formula, space group, theory, result
LiNiZn, Imm2, PBEsol, cell volume V (Z = 2) 70.56 Å³; volume per atom 11.76 Å³
Co4NiPtGa6, I4/mmm, r2SCAN, cell volume V (24 atoms) 292.3 Å³
VCrNi8, P4/m, PBEsol, unit cell volume 105.5 Å³; number of atoms in the cell 10; volume per atom 10.55 Å³
AgCuZn2, Pmmn, optB86b-vdW, unit cell volume 114.1 Å³; number of atoms in the cell 8
hexagonal Sc3In, -, r2SCAN+rVV10, volume of the conventional unit cell (Z = 2) 183.1 Å³
Ho2Gd3Ga3, P6_3/mcm, PBE+U, unit-cell volume (16 atoms) 425.8 Å³; volume per atom 26.61 Å³
Be3Sc2S6, P2/m, r2SCAN, unit cell volume 392.5 Å³; number of formula units Z 2; volume per atom 17.84 Å³
HgInPTe, R3m, WC, volume of the unit cell (hexagonal axes) 353.9 Å³; number of formula units Z 3
Tl2ZrCl4I2, C2/m, r2SCAN, unit cell volume 602.2 Å³; number of formula units Z 2
BaNi2Ge2, I4/mmm, MACE-MPA-0 (machine-learned potential), cell volume V (Z = 2) 208.2 Å³
moganite (SiO2), -, r2SCAN, unit cell volume (Z = 12) 455.4 Å³; volume per atom 12.65 Å³
CdMgZn2S3Se, Cm, r2SCAN, unit cell volume 359.4 Å³; number of formula units Z 2; volume per atom 22.46 Å³
In5As4Sb, R3m, optB86b-vdW, unit cell volume (hexagonal axes) 907.7 Å³; number of atoms in the cell 30
Rh3Te2, Cmcm, r2SCAN, cell volume V 360.6 Å³; number of atoms in the cell 20; volume per atom 18.03 Å³
Ni3Bi2Te2, R-3c, r2SCAN, "unit-cell volume (hexagonal axes, 42 atoms) 878.2 Å³; volume per atom 20.91 Å³"
InAlP2, P-4m2, r2SCAN, cell volume V (4 atoms) 91.84 Å³; volume per atom 22.96 Å³
GaAlSb2, P3m1, PET-MAD-S 1.6 (machine-learned potential), conventional cell volume 233.8 Å³; number of atoms in the cell 8
Ba4Co4SiGe3, I4mm, PET-OMAD-S (machine-learned potential), unit cell volume 629.1 Å³; number of formula units Z 2; volume per atom 26.21 Å³
Y3PSb2, I4/mmm, r2SCAN, unit-cell volume (12 atoms) 331.4 Å³
BaY2HfO6, R32, MACE-MPA-0 (machine-learned potential), "conventional cell volume (hexagonal axes, 30 atoms) 470.9 Å³"
B2 LiPd, -, PBE, conventional cell volume (2 atoms) 26.78 Å³; volume per atom 13.39 Å³
La5CoIrAu2, Cmc2_1, r2SCAN, unit cell volume 990.0 Å³; number of atoms in the cell 36; volume per atom 27.50 Å³
spinel Hf3N4, -, PBEsol, unit cell volume 725.2 Å³; number of atoms in the cell 56
Hf3S5Se, R3, r2SCAN+D3(BJ), "cell volume (hexagonal axes, Z = 3) 613.7 Å³; volume per atom 22.73 Å³"